DFT results

Within r2SCAN+rVV10, Tl3(SeO4)2 in R-3m is found to have a real part ε1 of the complex permittivity for 633 nm light of 4.0 and an imaginary part of the relative permittivity at 633 nm of 0.45.